r2SCAN meta-GGA gives hexagonal Ta$_{2}$InB in P6$_{3}$/mmc, No. 194 a reflectivity at 450 nm of 44 %, a reflectivity at 550 nm of 44 %, a reflectivity at 633 nm of 47 % and a reflectivity at 650 nm of 47 %. r2SCAN meta-GGA gives Fe6RhPd in Cmmm a reflectivity at 450 nm of 52 %, a reflectivity at 550 nm of 55 %, a reflectivity at 633 nm of 60 % and a reflectivity at 650 nm of 61 %. r2SCAN meta-GGA gives orthorhombic ScHf$_{3}$Co$_{2}$ in Pmc2$_{1}$, No. 26 a reflectivity at 450 nm of 50 %, a reflectivity at 550 nm of 49 %, a reflectivity at 633 nm of 52 % and a reflectivity at 650 nm of 52 %. r2SCAN meta-GGA predicts that orthorhombic Y$_{6}$Pt$_{5}$Au in Cmmm, No. 65 has a reflectivity at 450 nm of 29 %, a reflectivity at 550 nm of 46 %, a reflectivity at 633 nm of 48 % and a reflectivity at 650 nm of 48 %. r2SCAN meta-GGA predicts that rhombohedral Sc$_{8}$CAs$_{3}$S$_{3}$ in R-3m, No. 166 has a reflectivity at 450 nm of 35 %, a reflectivity at 550 nm of 30 %, a reflectivity at 633 nm of 26 % and a reflectivity at 650 nm of 25 %. r2SCAN meta-GGA gives Y5RhSe4 in I4/mmm a reflectivity at 450 nm of 32 %, a reflectivity at 550 nm of 20 %, a reflectivity at 633 nm of 33 % and a reflectivity at 650 nm of 35 %. r2SCAN meta-GGA gives cubic ordered Cr$_{3}$Ga$_{0.5}$Al$_{0.5}$ in Pm-3, No. 200 a reflectivity at 450 nm of 49 %, a reflectivity at 550 nm of 49 %, a reflectivity at 633 nm of 47 % and a reflectivity at 650 nm of 48 %. r²SCAN+rVV10 gives monoclinic Ca$_{5}$GaBi$_{6}$ in C2/m, No. 12 a reflectivity at 450 nm of 51 %, a reflectivity at 550 nm of 64 %, a reflectivity at 633 nm of 66 % and a reflectivity at 650 nm of 66 %. r2SCAN meta-GGA gives orthorhombic ordered Sr$_{0.5}$Ca$_{0.5}$Mg$_{2}$Pt in Amm2, No. 38 a reflectivity at 450 nm of 55 %, a reflectivity at 550 nm of 59 %, a reflectivity at 633 nm of 66 % and a reflectivity at 650 nm of 67 %. r2SCAN meta-GGA predicts that monoclinic Rh$_{2}$GeAs in P2$_{1}$/m, No. 11 has a reflectivity at 450 nm of 48 %, a reflectivity at 550 nm of 54 %, a reflectivity at 633 nm of 52 % and a reflectivity at 650 nm of 51 %. r2SCAN meta-GGA predicts that tetragonal SrSn$_{8}$ in I4/mmm, No. 139 has a reflectivity at 450 nm of 78 %, a reflectivity at 550 nm of 76 %, a reflectivity at 633 nm of 75 % and a reflectivity at 650 nm of 74 %. r2SCAN meta-GGA predicts that LaRuRhP2 in I-4m2, #119 has a reflectivity at 450 nm of 48 %, a reflectivity at 550 nm of 45 %, a reflectivity at 633 nm of 49 % and a reflectivity at 650 nm of 48 %. r2SCAN meta-GGA gives triclinic CuZnGa$_{3}$ in P-1, No. 2 a reflectivity at 450 nm of 55 %, a reflectivity at 550 nm of 48 %, a reflectivity at 633 nm of 42 % and a reflectivity at 650 nm of 42 %. r2SCAN meta-GGA predicts that tetragonal SrPtIn$_{5}$ in P4/mmm, No. 123 has a reflectivity at 450 nm of 65 %, a reflectivity at 550 nm of 68 %, a reflectivity at 633 nm of 72 % and a reflectivity at 650 nm of 72 %. r²SCAN+rVV10 predicts that orthorhombic InF (indium monofluoride) in Pnma, No. 62 has a reflectivity at 450 nm of 35 %, a reflectivity at 550 nm of 31 %, a reflectivity at 633 nm of 30 % and a reflectivity at 650 nm of 30 %. r2SCAN meta-GGA gives hexagonal ScMg$_{3}$ in P6$_{3}$/mmc, No. 194 a reflectivity at 450 nm of 52 %, a reflectivity at 550 nm of 59 %, a reflectivity at 633 nm of 66 % and a reflectivity at 650 nm of 66 %. r2SCAN meta-GGA predicts that monoclinic CaPdSn$_{4}$ in P2$_{1}$/m, No. 11 has a reflectivity at 450 nm of 66 %, a reflectivity at 550 nm of 69 %, a reflectivity at 633 nm of 71 % and a reflectivity at 650 nm of 72 %. r2SCAN meta-GGA gives tetragonal ScMgIr$_{2}$ in P4/mmm, No. 123 a reflectivity at 450 nm of 51 %, a reflectivity at 550 nm of 56 %, a reflectivity at 633 nm of 55 % and a reflectivity at 650 nm of 54 %. r²SCAN+U gives tetragonal Sr$_{2}$FeTcO$_{6}$ in I4/m, No. 87 a reflectivity at 450 nm of 19 %, a reflectivity at 550 nm of 14 %, a reflectivity at 633 nm of 16 % and a reflectivity at 650 nm of 19 %. r2SCAN meta-GGA predicts that orthorhombic LaY$_{3}$S$_{4}$ in Cmmm, No. 65 has a reflectivity at 450 nm of 36 %, a reflectivity at 550 nm of 61 %, a reflectivity at 633 nm of 77 % and a reflectivity at 650 nm of 80 %. r²SCAN+rVV10 gives CuSbTe in C2/m a reflectivity at 450 nm of 48 %, a reflectivity at 550 nm of 47 %, a reflectivity at 633 nm of 44 % and a reflectivity at 650 nm of 43 %. r²SCAN+rVV10 predicts that Y2AgBi4 in P-4m2 has a reflectivity at 450 nm of 51 %, a reflectivity at 550 nm of 46 %, a reflectivity at 633 nm of 46 % and a reflectivity at 650 nm of 48 %. r²SCAN+rVV10 predicts that Pd2IrTe6 in C2/m has a reflectivity at 450 nm of 47 %, a reflectivity at 550 nm of 50 %, a reflectivity at 633 nm of 52 % and a reflectivity at 650 nm of 53 %. r2SCAN meta-GGA gives rhombohedral ZnGa$_{12}$Al$_{7}$ in R-3, No. 148 a reflectivity at 450 nm of 90 %, a reflectivity at 550 nm of 90 %, a reflectivity at 633 nm of 90 % and a reflectivity at 650 nm of 90 %. r2SCAN meta-GGA gives cubic CaLaCuAu in F-43m, No. 216 a reflectivity at 450 nm of 43 %, a reflectivity at 550 nm of 48 %, a reflectivity at 633 nm of 49 % and a reflectivity at 650 nm of 48 %. r2SCAN meta-GGA gives ZrTiC2 in R-3m a reflectivity at 450 nm of 42 %, a reflectivity at 550 nm of 44 %, a reflectivity at 633 nm of 46 % and a reflectivity at 650 nm of 47 %. r2SCAN meta-GGA predicts that orthorhombic CaYbZn$_{4}$ in Imm2, No. 44 has a reflectivity at 450 nm of 63 %, a reflectivity at 550 nm of 69 %, a reflectivity at 633 nm of 66 % and a reflectivity at 650 nm of 66 %. r2SCAN meta-GGA predicts that tetragonal HfPt$_{2}$Cu in I4/mmm, No. 139 has a reflectivity at 450 nm of 56 %, a reflectivity at 550 nm of 49 %, a reflectivity at 633 nm of 49 % and a reflectivity at 650 nm of 51 %. r2SCAN meta-GGA gives orthorhombic YWC$_{2}$ in Pnma, No. 62 a reflectivity at 450 nm of 44 %, a reflectivity at 550 nm of 47 %, a reflectivity at 633 nm of 48 % and a reflectivity at 650 nm of 48 %. r2SCAN meta-GGA gives tetragonal Au$_{3}$InSn$_{2}$ in I4/mmm, No. 139 a reflectivity at 450 nm of 86 %, a reflectivity at 550 nm of 86 %, a reflectivity at 633 nm of 83 % and a reflectivity at 650 nm of 82 %. r2SCAN meta-GGA predicts that monoclinic WN (tungsten mononitride) in Cm, No. 8 has a reflectivity at 450 nm of 44 %, a reflectivity at 550 nm of 44 %, a reflectivity at 633 nm of 42 % and a reflectivity at 650 nm of 42 %. r2SCAN meta-GGA predicts that Nb5Mo4Ir in P4/mmm has a reflectivity at 450 nm of 55 %, a reflectivity at 550 nm of 60 %, a reflectivity at 633 nm of 65 % and a reflectivity at 650 nm of 66 %.